ScAsS₄ (space group P1̄) was studied in HSE06+D3(BJ), where its unit cell volume (Z = 2) equals 257.5 Å³.

KHg₂InSe₄ (space group I222) was studied in HSE06 hybrid DFT, where its unit cell volume (16 atoms) equals 519.3 Å³ and its volume per atom equals 32.45 Å³.

RbPbCl₃ (rubidium lead trichloride) (space group P4/mbm) was studied in r²SCAN+rVV10, where its unit cell volume equals 333.2 Å³ and its number of atoms in the cell equals 10.

Within r2SCAN meta-GGA, Na2SrPaF8 (space group I-4m2) is found to have a unit cell volume of 350.2 Å³ and a number of atoms in the cell of 24.

CsLiTeO₄ (space group I4̄) was studied in r2SCAN meta-GGA, where its unit cell volume equals 286.3 Å³, its number of formula units Z equals 2 and its volume per atom equals 20.45 Å³.

Within rev-vdW-DF2, Hf4ZrSe5Te5 (space group P3m1) is found to have a unit cell volume (15 atoms) of 410.5 Å³ and a volume per atom of 27.37 Å³.

TaNbP2 (space group Imm2) was studied in MACE-MPA-0 (machine-learned potential), where its unit cell volume (8 atoms) equals 124.0 Å³ and its volume per atom equals 15.50 Å³.

Within r²SCAN+rVV10, ordered Pb₂Bi₂Se₂.₅Te₂.₅ (space group Pm) is found to have a unit cell volume of 571.8 Å³ and a number of atoms in the cell of 18.

Within DFT (PBEsol), CdZnS2 (space group P3m1) is found to have a unit cell volume of 263.6 Å³ and a number of formula units Z of 3.

Within r²SCAN+rVV10, Zn3Ge2Te5 (space group R3m) is found to have a unit cell volume (hexagonal axes, 30 atoms) of 837.6 Å³.

Within r²SCAN+rVV10, NpBrClF (space group R3m) is found to have a unit cell volume (hexagonal axes, Z = 3) of 294.2 Å³.

Within r2SCAN meta-GGA, NaCl-type potassium bromide is found to have a unit cell volume of 288.6 Å³ and a number of atoms in the cell of 8.

MgRh₄Al₃ (space group Cmmm) was studied in r2SCAN meta-GGA, where its unit cell volume equals 215.6 Å³, its number of formula units Z equals 2 and its volume per atom equals 13.48 Å³.

ZrTiSi₂ (space group Pmmm) was studied in DFT (PBE), where its unit cell volume equals 65.41 Å³ and its number of formula units Z equals 1.

MnPtCu₂ (space group I4/mmm) was studied in SevenNet-0 (machine-learned potential), where its unit cell volume equals 109.0 Å³ and its number of formula units Z equals 2.

Within PET-MAD (a learned potential that was trained on r²SCAN), at its own relaxed structure and not DFT's, rock-salt AgBr (space group Fm-3m) is found to have a unit cell volume of 194.6 Å³, a number of atoms in the cell of 8 and a volume per atom of 24.33 Å³.